DFT results

## β-CrHgO4
G0W0 from r2SCAN, before the exciton results
theoretical QP gap E_g (G₀W₀, no e–h interaction): 2.98 eV

## Ho2SbO2 (I4/mmm, No. 139)
r2SCAN meta-GGA results
ħω_p: 4.86 eV
Fermi velocity v_F (rms): 11.9 ×10⁵ m/s
figure of merit ρ_0λ: 24.7 ×10⁻¹⁶ Ω m²
ω_p,min: 0.33 eV
largest principal plasma frequency: 5.94 eV
resistivity–mean free path product along the best axis: 16.5 ×10⁻¹⁶ Ω m²

## HgAuK2 (P2_1/m, No. 11)
r2SCAN meta-GGA results
shear modulus μ: 7 GPa
Young's modulus E: 19 GPa

## InRb3As2 (Ibam, No. 72)
r2SCAN with spin-orbit coupling results
r2SCAN+SOC band gap: 0.77 eV

## In2AlCrO6 (R3)
r2SCAN+U results
T_CW: 0.24 K

## NbAg3Se2S2 (Cmm2, No. 35), mobile holes (h⁺)
HSE06 + spin-orbit coupling results
largest ratio of power factor to scattering time at 300 K with a thermopower of at least 100 μV/K in magnitude: 13 ×10¹⁰ W/(m K² s)

## CoTeSe (P3m1, No. 156)
r2SCAN+rVV10 results
ħω_p: 4.45 eV
Fermi velocity v_F (rms): 5.66 ×10⁵ m/s
figure of merit ρ_0λ: 14.4 ×10⁻¹⁶ Ω m²
ω_p,min: 3.18 eV
largest principal plasma frequency: 4.97 eV
resistivity–mean free path product along the best axis: 11.5 ×10⁻¹⁶ Ω m²

## C6H18Cl2MnN18O4 (P3, No. 143)
r2SCAN + spin-orbit coupling results
magnetization due to electron spin: 0.13 T